HSE06 predicts that the Mn₃Nb₆O₁₁(101̄0) surface (space group P3̄m1, trigonal) (top layer a half-occupied layer of O, then MnO, from the bulk band edges) has a surface ionization energy of 4.39 eV. HSE06 gives the Rb₂WO₄(001) surface (space group C2/m, monoclinic) (top layer 2 O, then W, from the bulk band edges) a surface ionization energy of 7.96 eV.